Calculated properties

When C14 Laves phase ScTc2 in P63/mmc is calculated with r2SCAN, harmonic, at constant volume, the molar heat capacity at constant volume at 298 K (harmonic, r²SCAN) is 70.2 J/(mol K).